Calculated properties

[HSE06 hybrid DFT] Al2SiO5 [Pnnm], interstitial H: transition level above valence band (+1/-1) = 4.52 eV, transition level below conduction band (+1/-1) = 2.30 eV
[r²SCAN with HSE06 band edges] trigonal Mg4 Nb2 O9 [P-3c1], H interstitial (H(i)): transition level above valence band (+1/-1) = 3.82 eV, transition level below conduction band (+1/-1) = 1.46 eV
[HSE06 hybrid DFT] triclinic Ba2 Na2 O2 S4 U1 [P-1], K on the Ba site (K(Ba)) (remark: further charges may be stable): transition level above valence band (0/-1) = 0.49 eV, transition level below conduction band (0/-1) = 2.07 eV
[HSE06 hybrid DFT] β-La2WO6 [P2_12_12_1], W self-interstitial (W(i)): transition level above valence band (+6/+5) = 2.64 eV, transition level below conduction band (+6/+5) = 2.10 eV, transition level above valence band (+3/+2) = 3.23 eV, transition level below conduction band (+3/+2) = 1.51 eV, transition level above valence band (+2/+1) = 3.85 eV, transition level below conduction band (+2/+1) = 0.89 eV
[r²SCAN with HSE06 band edges] orthorhombic Ge1 Mg1 O3 [Pbca], Sb on the Ge site (Sb(Ge)), direct coordinates 0.04 0.73 0.65, Wyckoff symbol 8c: transition level above valence band (+1/0) = 3.41 eV, transition level below conduction band (+1/0) = 1.58 eV, transition level above valence band (0/-1) = 3.85 eV, transition level below conduction band (0/-1) = 1.14 eV
[r2SCAN meta-GGA] baddeleyite-type HfO2, H–Y complex (H(i)–Y(Hf)): transition level above valence band (0/-2) = 3.48 eV
[r²SCAN+rVV10 with HSE06 band edges] trigonal Sc1 Si1 Te3 [P-31m], Br on the Te site (Br(Te)): transition level above valence band (+1/-1) = 1.02 eV, transition level below conduction band (+1/-1) = 0.22 eV
[HSE06 hybrid DFT] 1:2 ordered perovskite Ba3MgTa2O9, Ta-on-Mg antisite (Ta(Mg)): transition level above valence band (+3/+2) = 4.22 eV, transition level below conduction band (+3/+2) = 0.64 eV, transition level above valence band (+2/+1) = 4.41 eV, transition level below conduction band (+2/+1) = 0.44 eV, transition level above valence band (+1/0) = 4.45 eV, transition level below conduction band (+1/0) = 0.41 eV
[r²SCAN with HSE06 band edges] monoclinic O12 S3 Sb2 [P2_1/c], Co on the Sb site (Co(Sb)), 4e site (0.35, 0.06, 0.78) (remark: further charges may be stable): transition level above valence band (0/-1) = 1.40 eV, transition level below conduction band (0/-1) = 4.18 eV, transition level above valence band (-1/-2) = 4.79 eV, transition level below conduction band (-1/-2) = 0.79 eV
[r²SCAN with HSE06 band edges] orthorhombic Mo3 O12 Sc2 [Pbcn], C on the O site (C(O)), Wyckoff position 8d at (0.17, 0.36, 0.2) (remark: further charges may be stable): transition level above valence band (+2/+1) = 3.34 eV, transition level below conduction band (+2/+1) = 1.80 eV, transition level above valence band (+1/0) = 3.39 eV, transition level below conduction band (+1/0) = 1.76 eV, transition level above valence band (0/-1) = 3.66 eV, transition level below conduction band (0/-1) = 1.48 eV
[DD-RSH-CAM] Zn2WO4 [C2/c], W on Zn's site: transition level above valence band (0/-1) = 1.67 eV, transition level below conduction band (0/-1) = 0.44 eV, transition level above valence band (-1/-4) = 1.93 eV, transition level below conduction band (-1/-4) = 0.19 eV
[r²SCAN+rVV10 with HSE06 band edges] Cd7ZnTe8 [F-43m], F on Te's site, site 16e at 0.38 0.38 0.38: transition level above valence band (+1/-1) = 1.06 eV, transition level below conduction band (+1/-1) = 0.55 eV
[PBE0] HfZrO4 [Pc], Ti on Hf's site next to Y on Hf's site, an ordered alloy (remark: the host may rearrange around Ti_Hf–Y_Hf(+1)): transition level above valence band (+1/0) = 0.98 eV
[HSE06 hybrid DFT] orthorhombic Mg1 P2 Si1 [Pna2_1], Si-on-P antisite (Si(P)), Wyckoff site 4a, x = 0.1, y = 0.15, z = 0.4: transition level above valence band (+1/0) = 0.52 eV, transition level below conduction band (+1/0) = 2.02 eV, transition level above valence band (0/-1) = 1.13 eV, transition level below conduction band (0/-1) = 1.41 eV
[HSE06 hybrid DFT] chalcopyrite AgGaSe2, Ga self-interstitial (Ga(i)) (remark: further charges may be stable): transition level above valence band (+1/0) = 1.39 eV, transition level below conduction band (+1/0) = 0.01 eV
[r²SCAN+rVV10 with HSE06 band edges] PdSe2 [P21/c], Br on Se's site (remark: further charges may be stable): transition level above valence band (0/-1) = 0.75 eV, transition level below conduction band (0/-1) = 0.29 eV